DFT results

Task: estimate the r2SCAN result for SrCaNI in P-3m1 (-1.5% biaxial strain in the (0001) plane).
Answer: lowest optical phonon at the zone centre (negative if imaginary) 49.49 cm⁻¹, mean electronic relative permittivity 5.144, long-wavelength refractive index (mean over directions) 2.268 and birefringence (extraordinary less ordinary index) 0.011

Q: What does r2SCAN give for Zr3Ir2CuAl3 in P-62m?
A: The interband ε2 (3 eV) is 15 and the interband ε2 (5 eV) is 9.7.